Calculated properties

At the r²SCAN+DMFT at 600 K with a fixed double counting level, TiNiCu [I4mm] shows a magnetic ions' share of the states at the poorer edge of the gap by DMFT, taken as 0 if there is no gap or a wide band sets it of 0.00 %. According to DFT (r2SCAN), K$_{2}$CaNb$_{2}$O$_{7}$ [I4/mmm] has an electron mass (in the ab plane) of 0.32 m_e.